DFT results

B1 scandium monoselenide (ScSe), at: L | r2SCAN, harmonic, at constant volume | Cv (r2SCAN, harmonic, T = 298 K) 47.4 J/(mol K)